NaAcO2 (space group P21/c) by r2SCAN+rVV10 => volume of the unit cell 248.3 Å³, number of formula units Z 4, volume per atom 15.52 Å³